## tetragonal Mn2 O6 Si1 Sn1 [I-42d]
r²SCAN+U+rVV10 results
conventional cell volume: 1813 Å³
number of formula units Z: 16

## monoclinic CsCrCl3 (cesium chromium trichloride) [C2/c]
r²SCAN+rVV10 results
conventional cell volume: 542.8 Å³
number of atoms in the cell: 20

## tetragonal As4 Be1 Ge2 Zn1 [I-42m]
r²SCAN0 results
unit-cell volume: 331.0 Å³
number of formula units Z: 2

## cubic Ge1 Sn1 [Fm-3m]
DFT (PBEsol) results
cell volume V: 190.9 Å³
number of atoms in the cell: 8
volume per atom: 23.86 Å³

## tetragonal As4 Be1 Mg1 Si2 [I-42m]
HSE06 hybrid DFT results
unit cell volume: 334.3 Å³
number of formula units Z: 2

## rhombohedral Mo3 N2 [R-3c]
GAM results
conventional cell volume (hexagonal axes, Z = 6): 342.5 Å³

## CuAu-ordered GaAlAs2
PW91 results
conventional cell volume: 94.78 Å³
number of atoms in the cell: 4

## monoclinic As1 Co2 O2 Sb1 [P2_1]
r2SCAN meta-GGA results
volume of the unit cell: 151.0 Å³
number of atoms in the cell: 12